## tetragonal H4K2Pt (No. 136)
GW (G0W0 from r²SCAN) results
computed bandgap: 5.78 eV

## rhombohedral Ba2FN (No. 166), +2.4% (0001) biaxial strain
WC results
computed bandgap: 0.90 eV

## cubic GeMn3 (No. 223)
DFT (PBEsol) results
computed bandgap: 0.00 eV
lab value: GeMn3 (phase not stated): band gap 0 eV (a metal, no gap)

## hexagonal As3SrZn3 (No. 176)
r²SCAN+rVV10 results
computed bandgap: 0.00 eV

## Nb12O29 (C2/m)
r²SCANh results
computed bandgap: 0.00 eV

## ilmenite-type LiAsO3 (R-3)
HSE06 hybrid DFT results
computed bandgap: 5.85 eV

## C16H4Cl4N4 (P-1), at 6 GPa
DFT-LDA results
computed bandgap: 1.25 eV

## HfTiAsB (P63mc)
DFT (PBEsol) results
computed bandgap: 0.00 eV

## tetragonal Ba2Rh(101) surface (No. 136), film thickness 7.7 Å
HSE06 hybrid DFT results
computed bandgap: 0.00 eV

## tetragonal CrPt6V (No. 123), -1.5% (001) biaxial strain
DFT-LDA results
computed bandgap: 0.00 eV

## tetragonal BiGa2P (No. 115), in the Ga2PSb lattice
LDA (VWN) results
computed bandgap: 0.00 eV

## tetragonal F14H4NRbSi (No. 82)
r2SCAN meta-GGA results
computed bandgap: 4.38 eV